Computed values

orthorhombic ordered Hf$_{0.7}$Zr$_{0.3}$ [Immm] by r2SCAN → unit cell volume (20 atoms) 449.6 Å³
tetragonal AgCuZnSiSe$_{4}$ [I$\bar{4}$] by r2SCAN → unit-cell volume (16 atoms) 362.0 Å³, volume per atom 22.63 Å³
monoclinic Hf$_{2}$NbNiSi$_{4}$ [Pm] by r2SCAN+rVV10 → volume of the unit cell (Z = 1) 122.7 Å³
orthorhombic MgInP$_{2}$C$_{2}$ [Pmm2] by PET-MAD-S 1.6 (machine-learned potential) → cell volume V 102.3 Å³, number of atoms in the cell 6, volume per atom 17.06 Å³